{"compound": "Ti3GeO", "space_group": "Cmcm", "method": "r2SCAN meta-GGA", "shear modulus of elasticity [GPa]": 86, "Young's modulus of elasticity [GPa]": 223}
{"compound": "half-Heusler ScNiBi", "space_group": "F-43m", "system": "at 300 K", "method": "r2SCAN meta-GGA", "lattice thermal conductivity (k_L) [W m⁻¹ K⁻¹]": 11, "κ_L (isotopically pure) [W m⁻¹ K⁻¹]": 11, "lattice thermal conductivity at a grain size of 100 nm [W m⁻¹ K⁻¹]": 6.4, "lattice thermal diffusivity α_L [mm²/s]": 5.8, "heat capacity at constant volume (C_v) [MJ/(m³ K)]": 1.96, "anharmonic linewidth/frequency (heat-capacity-weighted, %)": 0.51}
{"compound": "Ta4Rh5Sb5", "space_group": "I-4", "system": "at 300 K", "method": "r2SCAN meta-GGA", "κ_L along a in a single 100 nm grain [W m⁻¹ K⁻¹]": 5.4, "κ_L along b in a single 100 nm grain [W m⁻¹ K⁻¹]": 5.4, "κ_L along c in a single 100 nm grain [W m⁻¹ K⁻¹]": 5.7}
{"compound": "WMo5", "space_group": "C2/m", "method": "r2SCAN meta-GGA", "density of states at the Fermi energy [per eV per atom]": 0.51}